Simulation summary

Within r²SCAN, AgCdAlSe3 [Cm] is found to have a lowest optical phonon frequency at Γ (imaginary shown as negative) of 30.01 cm-1.
CaMgAsCl [R-3m] (at 1.5 GPa) was studied in rVV10, where its lowest optical phonon frequency at Γ (imaginary shown as negative) equals 80.34 cm-1.
wurtzite AlP [P63mc] was studied in r²SCAN, where its lowest optical phonon frequency at Γ (imaginary shown as negative) equals 111.7 cm-1, its mean phonon thermal conductivity κph at a temperature of 300 K equals 96.75 W m-1 K-1, its κph(300 K) perpendicular to the c axis equals 99.45 W m-1 K-1, its phonon thermal conductivity along the c-axis at 300 K equals 91.33 W m-1 K-1 and its direction-averaged lattice contribution to the thermal conductivity at 300 K with every element isotopically pure equals 96.75 W m-1 K-1. Experiment gives AlP (cubic, F-43m) a thermal conductivity of 92 W/(m K). Experiment gives AlP (zincblende, F-43m) a thermal conductivity of 0.9 W/(cm K) and a thermal conductivity of 90 W/(m K) (298 K).
Mg2Zn3STe4 [R3m] was studied in PBEsol, where its lowest optical phonon frequency at Γ (imaginary shown as negative) equals 22.23 cm-1.
MgRh2In [Fm-3m] was studied in r²SCAN, where its lowest optical phonon frequency at Γ (imaginary shown as negative) equals 168.6 cm-1.
Ga5AlP4Sb2 [Pmm2] (ε_biax = -0.75% in the (001) plane) was studied in r²SCAN, where its lowest optical phonon frequency at Γ (imaginary shown as negative) equals 52.38 cm-1.
Cd2MgSeTe2 [P3m1] was studied in r²SCAN, where its lowest optical phonon frequency at Γ (imaginary shown as negative) equals 27.76 cm-1, its mean phonon thermal conductivity κph at a temperature of 300 K equals 4.654 W m-1 K-1, its κph(300 K) perpendicular to the c axis equals 4.951 W m-1 K-1 and its direction-averaged lattice contribution to the thermal conductivity at 300 K with every element isotopically pure equals 4.743 W m-1 K-1.
Within r²SCAN, Sn3Si5 [R3m] (at 4 GPa) is found to have a lowest optical phonon frequency at Γ (imaginary shown as negative) of 48.30 cm-1.
Within PBEsol, RhSn2 [I4/mcm] (ε_biax = +1% in the (110) plane) is found to have a lowest optical phonon frequency at Γ (imaginary shown as negative) of 92.49 cm-1.
Cd5S3SeTe [R3m] was studied in PBEsol, where its lowest optical phonon frequency at Γ (imaginary shown as negative) equals 22.17 cm-1, its mean phonon thermal conductivity κph at a temperature of 300 K equals 3.389 W m-1 K-1, its κph(300 K) perpendicular to the c axis equals 4.038 W m-1 K-1 and its direction-averaged lattice contribution to the thermal conductivity at 300 K with every element isotopically pure equals 3.458 W m-1 K-1.
Within r²SCAN+D3(BJ), TiPt3S6Te2 [P3m1] is found to have a lowest optical phonon frequency at Γ (imaginary shown as negative) of -86.73 cm-1.
In4Bi [P-3m1] (under uniaxial strain of +1.6% in the [1-100] direction, other dimensions fixed) was studied in PBEsol, where its lowest optical phonon frequency at Γ (imaginary shown as negative) equals 19.91 cm-1.